DFT results

At the r2SCAN+rVV10 level, a Hf3Al3C5 (0001)/AlF3 (10-11) junction shows a shortest distance across of 1.76 Å and an interface dipole of -2.84 eV.